Simulation summary

r2SCAN gives tetragonal In4Ba (space group I4/mmm, No. 139) a volume of the unit cell (10 atoms) of 303.2 Å³ and a volume per atom of 30.32 Å³.
r2SCAN gives monoclinic RbCsHOCl (space group Cm, No. 8) a unit cell volume (10 atoms) of 268.3 Å³.
r2SCAN+U gives monoclinic Mg3Ge3V2O12 (space group C2/m, No. 12) a cell volume (Z = 4) of 832.8 Å³.
r2SCAN+U+rVV10 gives trigonal Co2NaRb3Br8 (space group P-3m1, No. 164) a unit cell volume of 471.2 Å³ and a number of formula units Z of 1.
rVV10 gives monoclinic MoSe3 (molybdenum triselenide) (space group P21/m, No. 11) a volume of the unit cell of 222.3 Å³, a number of atoms in the cell of 8 and a volume per atom of 27.79 Å³.
r2SCAN predicts that Lu2Pd2Pb (space group P4/mbm) has a cell volume V of 212.8 Å³ and a number of atoms in the cell of 10.
PET-MAD-S 1.6 (machine-learned potential) predicts that trigonal CGe9Si2 (space group P3m1, No. 156) has a volume of the conventional unit cell of 246.5 Å³ and a number of atoms in the cell of 12.
r2SCANh predicts that trigonal InSbSe (space group P-3m1, No. 164) has a cell volume V of 199.0 Å³ and a number of atoms in the cell of 6.
GFN1-xTB (tight binding) gives AlB3N4 (space group Imm2) (remark: doubtful: it relaxed to a cell whose proportions differ from the given one's by over 8%) a volume of the conventional unit cell (Z = 2) of 184.1 Å³.
r2SCAN gives orthorhombic Cu4Mg9Y11 (space group Cmmm, No. 65) a conventional cell volume (48 atoms) of 1208 Å³.
HISS gives cubic Zn2AgLi (space group Fm-3m, No. 225) a volume of the unit cell of 242.1 Å³ and a number of formula units Z of 4.
r2SCAN predicts that MgS (space group F-43m) has a unit-cell volume of 180.6 Å³, a number of formula units Z of 4 and a volume per atom of 22.58 Å³.
r2SCAN+rVV10 predicts that orthorhombic Ti3GeO8 (space group Immm, No. 71) has a unit cell volume of 241.9 Å³ and a number of atoms in the cell of 24.
r2SCAN predicts that orthorhombic In3Hf5 (space group Cmmm, No. 65) has a unit cell volume of 346.1 Å³ and a number of formula units Z of 2.
PET-OMat-S+D3(BJ) (machine-learned potential) predicts that rhombohedral SiCl3 (space group R-3, No. 148) has a cell volume V (hexagonal axes, 24 atoms) of 706.3 Å³ and a volume per atom of 29.43 Å³.
SOGGA gives triclinic Co8P8Te5Se3 (space group P1, No. 1) a conventional cell volume (24 atoms) of 367.8 Å³.
r2SCAN gives trigonal Er2O2Se (erbium oxyselenide) (space group P-3m1, No. 164) a cell volume (Z = 1) of 83.05 Å³.
r2SCAN predicts that monoclinic W18CrZn17N36 (space group C2/m, No. 12) has a volume of the unit cell (Z = 2) of 1417 Å³.
PBE gives hexagonal Pt2Si (diplatinum silicide) (space group P63/mmc, No. 194) a unit cell volume of 91.16 Å³ and a number of formula units Z of 2.
PBE predicts that NaI (space group Fm-3m) has a unit-cell volume (8 atoms) of 278.9 Å³.
LDA predicts that trigonal Rh2SrP2 (space group P3221, No. 154) has a unit cell volume (Z = 3) of 266.6 Å³.
MACE-MPA-0 (machine-learned potential) gives tetragonal BPS4 (boron thiophosphate) (space group I-4, No. 82) a conventional cell volume of 233.8 Å³ and a number of formula units Z of 2.
optB86b-vdW predicts that tetragonal AuCsCl3 perovskite has a cell volume V of 589.4 Å³ and a number of formula units Z of 4.
PBE predicts that hexagonal Ru3YB2 (space group P6/mmm, No. 191) has a volume of the unit cell of 79.40 Å³ and a number of formula units Z of 1.
PET-OMat-S (machine-learned potential) predicts that CuAuAgSn (space group F-43m) has a cell volume of 291.2 Å³ and a number of atoms in the cell of 16.
HSE06 predicts that Nb2Rh2In (space group I4/mmm) (remark: doubtful: it relaxed to a cell whose proportions differ from the given one's by over 8%) has a cell volume of 168.1 Å³ and a number of formula units Z of 2.
r2SCAN+U predicts that monoclinic Ru3O8 (space group P21/c, No. 14) has a unit-cell volume of 237.4 Å³ and a number of formula units Z of 2.
PET-OMAD-S (machine-learned potential) predicts that monoclinic Ga3InBNP4 (space group Cm, No. 8) has a unit-cell volume of 342.3 Å³ and a number of formula units Z of 2.
PBE predicts that hexagonal Co3Zr2Ge (space group P63/mmc, No. 194) has a unit cell volume of 171.6 Å³ and a number of atoms in the cell of 12.
HSE06 gives rhombohedral AgAuNiSr (space group R3m, No. 160) a conventional cell volume (hexagonal axes) of 275.6 Å³ and a number of atoms in the cell of 12.
r2SCAN+rVV10 gives orthorhombic La2CsCl8 (space group Cmmm, No. 65) a unit cell volume of 656.7 Å³ and a number of atoms in the cell of 22.
HSEsol predicts that tetragonal AlIn2 (space group I4/mcm, No. 140) has a unit cell volume (12 atoms) of 275.1 Å³.